- ordered Mg0.25Hg0.5Cd0.25S in I-42m, #121: r2SCAN+rVV10 magnetic moment 0.0 μ_B/atom